DFT results

HfGeO4 in I41/a / r²SCAN / isochoric heat capacity (50 K): 12.0 J/(mol K) / isochoric heat capacity (100 K): 39.0 J/(mol K) / isochoric heat capacity (200 K): 81.6 J/(mol K) / isochoric heat capacity (298 K): 106.8 J/(mol K) / isochoric heat capacity (600 K): 135.6 J/(mol K) / isochoric heat capacity (1000 K): 144.0 J/(mol K)